DFT results

[r2SCAN+U] CsV3F9 (P6/mmm): main component Vzz of the EFG tensor at Cs = 4.76 ×10²¹ V/m², EFG asymmetry parameter η at the Cs site = 0.00, unsigned quadrupole coupling constant (QCC) of Cs = 0.395 MHz, highest zero-field quadrupole resonance frequency of the Cs nuclei = 0.085 MHz, main component Vzz of the EFG tensor at V = -5.20 ×10²¹ V/m², EFG asymmetry parameter η at the V site = 0.30
[r2SCAN+rVV10] Li2AgAsI6 (R3): main component Vzz of the EFG tensor at Ag = -0.194 ×10²¹ V/m², EFG asymmetry parameter η at the Ag site = 0.00, main component Vzz of the EFG tensor at As = 0.56 ×10²¹ V/m², EFG asymmetry parameter η at the As site = 0.00, unsigned quadrupole coupling constant (QCC) of As = 4.23 MHz, highest zero-field quadrupole resonance frequency of the As nuclei = 2.12 MHz
[DFT (r2SCAN)] Ba2Ag4InGe3 (P-4m2): main component Vzz of the EFG tensor at Ba = 3.54 ×10²¹ V/m², EFG asymmetry parameter η at the Ba site = 0.63, unsigned quadrupole coupling constant (QCC) of Ba = 20.2 MHz, highest zero-field quadrupole resonance frequency of the Ba nuclei = 10.8 MHz, main component Vzz of the EFG tensor at In = -8.84 ×10²¹ V/m², EFG asymmetry parameter η at the In site = 0.00
[r2SCAN+rVV10] Cs2Ag2ZrS4 (C222): main component Vzz of the EFG tensor at Cs = -3.45 ×10²¹ V/m², EFG asymmetry parameter η at the Cs site = 0.65, unsigned quadrupole coupling constant (QCC) of Cs = 0.286 MHz, highest zero-field quadrupole resonance frequency of the Cs nuclei = 0.059 MHz, main component Vzz of the EFG tensor at Zr = 0.36 ×10²¹ V/m², EFG asymmetry parameter η at the Zr site = 0.50
[DFT (r2SCAN)] KSn2(AsO4)3 (R-3c): main component Vzz of the EFG tensor at As = -0.97 ×10²¹ V/m², EFG asymmetry parameter η at the As site = 0.08, unsigned quadrupole coupling constant (QCC) of As = 7.32 MHz, highest zero-field quadrupole resonance frequency of the As nuclei = 3.66 MHz
[DFT (r2SCAN)] Na2UW2O10 (P-1): main component Vzz of the EFG tensor at U = -76.1 ×10²¹ V/m², EFG asymmetry parameter η at the U site = 1
[r2SCAN+rVV10] Li2ZnI3Br (Pmn21): main component Vzz of the EFG tensor at Li = -0.026 ×10²¹ V/m², EFG asymmetry parameter η at the Li site = 0.98, unsigned quadrupole coupling constant (QCC) of Li = 0.025 MHz, highest zero-field quadrupole resonance frequency of the Li nuclei = 0.014 MHz, main component Vzz of the EFG tensor at Zn = -0.38 ×10²¹ V/m², EFG asymmetry parameter η at the Zn site = 0.91
[r2SCAN+U] Eu2Mn(BO3)2 (C2/m): main component Vzz of the EFG tensor at Eu = 9.08 ×10²¹ V/m², EFG asymmetry parameter η at the Eu site = 0.12, unsigned quadrupole coupling constant (QCC) of Eu = 198 MHz, highest zero-field quadrupole resonance frequency of the Eu nuclei = 59.3 MHz, main component Vzz of the EFG tensor at Mn = -3.04 ×10²¹ V/m², EFG asymmetry parameter η at the Mn site = 0.89
[r2SCAN+rVV10] Ba2LaAl2As4 (C2/m): main component Vzz of the EFG tensor at Ba = 1.70 ×10²¹ V/m², EFG asymmetry parameter η at the Ba site = 0.86, unsigned quadrupole coupling constant (QCC) of Ba = 9.72 MHz, highest zero-field quadrupole resonance frequency of the Ba nuclei = 5.43 MHz, main component Vzz of the EFG tensor at La = 12.4 ×10²¹ V/m², EFG asymmetry parameter η at the La site = 0.14
[r2SCAN+rVV10] Na2LaAcTe4 (P2/m): main component Vzz of the EFG tensor at La = 1.37 ×10²¹ V/m², EFG asymmetry parameter η at the La site = 0.21, unsigned quadrupole coupling constant (QCC) of La = 6.83 MHz, highest zero-field quadrupole resonance frequency of the La nuclei = 1.46 MHz, main component Vzz of the EFG tensor at Ac = 4.12 ×10²¹ V/m², EFG asymmetry parameter η at the Ac site = 0.37
[DFT (r2SCAN)] ZrCoBN (P4/nmm): main component Vzz of the EFG tensor at N = -0.88 ×10²¹ V/m², EFG asymmetry parameter η at the N site = 0.00, unsigned quadrupole coupling constant (QCC) of N = 0.435 MHz, highest zero-field quadrupole resonance frequency of the N nuclei = 0.326 MHz
[r2SCAN+rVV10] K3Tl3PbBr8 (R-3m): main component Vzz of the EFG tensor at Pb = 0.69 ×10²¹ V/m², EFG asymmetry parameter η at the Pb site = 0.00
[DFT (r2SCAN)] Ni4Sn (Imma): main component Vzz of the EFG tensor at Sn = 4.71 ×10²¹ V/m², EFG asymmetry parameter η at the Sn site = 0.91
[DFT (r2SCAN)] YCo4Ga (F-43m): main component Vzz of the EFG tensor at Y = 0.00 ×10²¹ V/m², main component Vzz of the EFG tensor at Co = -3.20 ×10²¹ V/m², EFG asymmetry parameter η at the Co site = 0.00, unsigned quadrupole coupling constant (QCC) of Co = 32.5 MHz, highest zero-field quadrupole resonance frequency of the Co nuclei = 6.96 MHz, main component Vzz of the EFG tensor at Ga = 0.00 ×10²¹ V/m²
[DFT (r2SCAN)] manganese silicon nitride (MnSiN2) (Pna21): main component Vzz of the EFG tensor at Mn = -2.35 ×10²¹ V/m², EFG asymmetry parameter η at the Mn site = 0.99, unsigned quadrupole coupling constant (QCC) of Mn = 18.8 MHz, highest zero-field quadrupole resonance frequency of the Mn nuclei = 4.98 MHz, main component Vzz of the EFG tensor at Si = 0.38 ×10²¹ V/m², EFG asymmetry parameter η at the Si site = 0.88
[DFT (r2SCAN)] Ni2ZnGe (P4/mmm): main component Vzz of the EFG tensor at Ni = -3.49 ×10²¹ V/m², EFG asymmetry parameter η at the Ni site = 0.13, unsigned quadrupole coupling constant (QCC) of Ni = 13.7 MHz, highest zero-field quadrupole resonance frequency of the Ni nuclei = 6.85 MHz, main component Vzz of the EFG tensor at Zn = -2.88 ×10²¹ V/m², EFG asymmetry parameter η at the Zn site = 0.00
[r2SCAN+U] Na2V(CO3)(PO4) (P21): main component Vzz of the EFG tensor at P = -0.85 ×10²¹ V/m², EFG asymmetry parameter η at the P site = 0.34
[DFT (r2SCAN)] MgAg2Au2Ga (Pmc21): main component Vzz of the EFG tensor at Mg = 0.59 ×10²¹ V/m², EFG asymmetry parameter η at the Mg site = 0.45, unsigned quadrupole coupling constant (QCC) of Mg = 2.82 MHz, highest zero-field quadrupole resonance frequency of the Mg nuclei = 0.815 MHz, main component Vzz of the EFG tensor at Ga = 8.43 ×10²¹ V/m², EFG asymmetry parameter η at the Ga site = 0.37
[r2SCAN+rVV10] CsKGa2Cl8 (R-3): main component Vzz of the EFG tensor at Cs = -3.93 ×10²¹ V/m², EFG asymmetry parameter η at the Cs site = 0.00, unsigned quadrupole coupling constant (QCC) of Cs = 0.326 MHz, highest zero-field quadrupole resonance frequency of the Cs nuclei = 0.070 MHz, main component Vzz of the EFG tensor at K = -0.023 ×10²¹ V/m², EFG asymmetry parameter η at the K site = 0.00
[DFT (r2SCAN)] Y2Au3Zn4Ga (P-4m2): main component Vzz of the EFG tensor at Y = 5.27 ×10²¹ V/m², EFG asymmetry parameter η at the Y site = 0.07, main component Vzz of the EFG tensor at Ga = -4.13 ×10²¹ V/m², EFG asymmetry parameter η at the Ga site = 0.00, unsigned quadrupole coupling constant (QCC) of Ga = 17.1 MHz, highest zero-field quadrupole resonance frequency of the Ga nuclei = 8.55 MHz
[r2SCAN+U] Cs3Li2UCl9 (P-3m1): main component Vzz of the EFG tensor at Li = 0.135 ×10²¹ V/m², EFG asymmetry parameter η at the Li site = 0.00, unsigned quadrupole coupling constant (QCC) of Li = 0.131 MHz, highest zero-field quadrupole resonance frequency of the Li nuclei = 0.065 MHz
[DFT (r2SCAN)] SrY3Ir (P21/m): main component Vzz of the EFG tensor at Sr = -3.93 ×10²¹ V/m², unsigned quadrupole coupling constant (QCC) of Sr = 29.0 MHz, highest zero-field quadrupole resonance frequency of the Sr nuclei = 4.79 MHz
[r2SCAN+rVV10] cerium sulfide iodide (CeSI) (Pbca): main component Vzz of the EFG tensor at S = -1.16 ×10²¹ V/m², EFG asymmetry parameter η at the S site = 0.98, unsigned quadrupole coupling constant (QCC) of S = 1.95 MHz, highest zero-field quadrupole resonance frequency of the S nuclei = 1.12 MHz, main component Vzz of the EFG tensor at I = -14.3 ×10²¹ V/m², EFG asymmetry parameter η at the I site = 0.84
[DFT (r2SCAN)] Al2(SeO4)3 (R-3): main component Vzz of the EFG tensor at Se = 3.56 ×10²¹ V/m², EFG asymmetry parameter η at the Se site = 0.67
[DFT (r2SCAN)] Sr2PtZn3Ga4 (P-4m2): main component Vzz of the EFG tensor at Sr = -0.86 ×10²¹ V/m², EFG asymmetry parameter η at the Sr site = 0.17, unsigned quadrupole coupling constant (QCC) of Sr = 6.33 MHz, highest zero-field quadrupole resonance frequency of the Sr nuclei = 1.05 MHz
[DFT (r2SCAN)] CuAu-ordered copper indium sulfide (P-4m2): main component Vzz of the EFG tensor at Cu = -0.39 ×10²¹ V/m², EFG asymmetry parameter η at the Cu site = 0.00, unsigned quadrupole coupling constant (QCC) of Cu = 2.09 MHz, highest zero-field quadrupole resonance frequency of the Cu nuclei = 1.05 MHz, main component Vzz of the EFG tensor at In = -0.36 ×10²¹ V/m², EFG asymmetry parameter η at the In site = 0.00
[r2SCAN+rVV10] Ba8NSe3S3 (R-3m): main component Vzz of the EFG tensor at N = -0.06 ×10²¹ V/m², EFG asymmetry parameter η at the N site = 0.00, unsigned quadrupole coupling constant (QCC) of N = 0.032 MHz, highest zero-field quadrupole resonance frequency of the N nuclei = 0.024 MHz, main component Vzz of the EFG tensor at Se = -0.94 ×10²¹ V/m², EFG asymmetry parameter η at the Se site = 0.57
[DFT (r2SCAN)] ZrTi2Rh3 (P4/mmm): main component Vzz of the EFG tensor at Zr = -7.93 ×10²¹ V/m², EFG asymmetry parameter η at the Zr site = 0.00, unsigned quadrupole coupling constant (QCC) of Zr = 33.8 MHz, highest zero-field quadrupole resonance frequency of the Zr nuclei = 10.1 MHz, main component Vzz of the EFG tensor at Ti = 1.03 ×10²¹ V/m², EFG asymmetry parameter η at the Ti site = 0.00
[r2SCAN+rVV10] SrAuCrTe3 (P21/m): main component Vzz of the EFG tensor at Sr = 2.32 ×10²¹ V/m², EFG asymmetry parameter η at the Sr site = 0.01, unsigned quadrupole coupling constant (QCC) of Sr = 17.1 MHz, highest zero-field quadrupole resonance frequency of the Sr nuclei = 2.85 MHz, main component Vzz of the EFG tensor at Cr = 0.71 ×10²¹ V/m², EFG asymmetry parameter η at the Cr site = 0.83
[r2SCAN+rVV10] FeTa2S6 (C2/m): main component Vzz of the EFG tensor at Fe = 1.69 ×10²¹ V/m², EFG asymmetry parameter η at the Fe site = 0.97, main component Vzz of the EFG tensor at Ta = -7.82 ×10²¹ V/m², EFG asymmetry parameter η at the Ta site = 0.64, unsigned quadrupole coupling constant (QCC) of Ta = 599 MHz, highest zero-field quadrupole resonance frequency of the Ta nuclei = 123 MHz
[DFT (r2SCAN)] Rh2AuIn4 (R-3m): main component Vzz of the EFG tensor at Rh = -9.58 ×10²¹ V/m², EFG asymmetry parameter η at the Rh site = 0.00
[r2SCAN+rVV10] C24H20BrNO3 (P1): main component Vzz of the EFG tensor at N = -8.89 ×10²¹ V/m², EFG asymmetry parameter η at the N site = 0.17, unsigned quadrupole coupling constant (QCC) of N = 4.39 MHz, highest zero-field quadrupole resonance frequency of the N nuclei = 3.48 MHz, main component Vzz of the EFG tensor at Br = 72.9 ×10²¹ V/m², EFG asymmetry parameter η at the Br site = 0.11